Y2S3 (Fddd), +2% biaxial strain in the (001) plane by DFT (PBEsol) => theoretical minimum direct band gap 1.698 eV [expt.: unstrained Y2S3 (monoclinic, P21/m): band gap 2.58 eV]